According to DD-RSH-CAM, Nb on Zr's site in Ca2ZrO4 (Pbam) has a transition level ε(+1/0) measured from the VBM of 4.54 eV, a transition level ε(+1/0) measured down from the CBM of 2.40 eV, a transition level ε(0/−1) measured from the VBM of 6.23 eV and a transition level ε(0/−1) measured down from the CBM of 0.72 eV.
At the hybrid DFT (HSE06) level, S on C's site next to a vacancy of C in 4H-SiC (P63mc) shows a transition level ε(+3/+2) measured from the VBM of 0.57 eV, a transition level ε(+3/+2) measured down from the CBM of 2.57 eV, a transition level ε(+2/+1) measured from the VBM of 1.50 eV, a transition level ε(+2/+1) measured down from the CBM of 1.64 eV, a transition level ε(+1/0) measured from the VBM of 1.68 eV and a transition level ε(+1/0) measured down from the CBM of 1.46 eV.
At the hybrid DFT (HSE06) level, the H–O complex (H_i–O_i) in monoclinic zirconium dioxide (P21/c) shows a transition level ε(+1/−1) measured from the VBM of 2.07 eV, a transition level ε(+1/−1) measured down from the CBM of 3.14 eV, a transition level ε(−1/−3) measured from the VBM of 4.59 eV and a transition level ε(−1/−3) measured down from the CBM of 0.62 eV.
At the DD-RSH-CAM level, Li on Sr's site in SrAl2GeO6 (C2/c) (remark: further charges may be stable) shows a transition level ε(0/−1) measured from the VBM of 2.65 eV and a transition level ε(0/−1) measured down from the CBM of 5.48 eV.